## TiPtTe4 (P2/m)
r²SCAN+D3(BJ) results
unit cell volume (Z = 1): 161.0 Å³

## Ag₅Ta (C2/m)
PET-OMat-S (machine-learned potential) results
unit cell volume: 212.2 Å³
number of atoms in the cell: 12
volume per atom: 17.68 Å³